Computed values

Compound, Symmetry, System, Functional, Electronic heat capacity coefficient [mJ/(mol K²)]
Co₃Si, No. 194, -, PBEsol+DMFT, 19.108
MgTiCu4, F-43m, -, PBEsol+DMFT, 8.694
Ni₃GaTe₂, -, freestanding sheet, PBEsol+DMFT, 9.972
YRu₂SiP, No. 107, -, PBEsol+DMFT, 4.030
Zr₃Ti₃MgSe₂, No. 189, -, PBEsol+DMFT, 9.612
NiB₄, No. 166, +2% biaxial strain parallel to (0001), PBEsol+DMFT, 2.055
CoMo₃, No. 71, [001] axis strained uniaxially by +1%, PBEsol+DMFT, 26.324
MoPtGa, Cmmm, +1% uniaxial strain along [100], PBEsol+DMFT, 4.356
Ba₂Mn₂Rh₂As₃P, No. 5, -, PBEsol+DMFT, 24.73
TiV₃SSe₇, No. 6, using the TiMo₃SSe₇ cell parameters, PBEsol+DMFT, 55.86
Rh₆CoPt₂, -, "(100)-oriented film, approximately 11 Å thick, indexed in the unit cell of the ordered structure", PBEsol+DMFT, 65.619
TiAuAl, No. 194, +0.75% biaxial strain parallel to (10-10), PBEsol+DMFT, 13.311
SrIrNiZn, R3m, -, PBEsol+DMFT, 7.280
MoZr₃Se₆Te₂, No. 156, under 4.5 GPa, PBEsol+DMFT, 6.38
Co₂OS, No. 59, -, PBEsol+DMFT, 8.996
L12 TiIr₃, No. 221, -, PBEsol+DMFT, 6.760